Calculated properties

formula	space group	theory	μ_spin(Cr) [Bohr magnetons]	measured
HgCr2S4	Fd-3m	HSE06	2.87	ordered moment 2.71 μB (for Cr, 4.2 K)
spinel MgCr₂O₄	-	vdW-DF3-opt2	2.33	ordered moment 2.63 μB (for Cr, 4.2 K)